According to DFT-r2SCAN, Hf6CoIn2 [P-62m] has a stiffness coefficient c$_{11}$ of 190 GPa, a stiffness coefficient c$_{12}$ of 89.1 GPa, a stiffness coefficient c$_{13}$ of 77.9 GPa, a stiffness coefficient c$_{33}$ of 196 GPa and a stiffness coefficient c$_{44}$ of 79.9 GPa.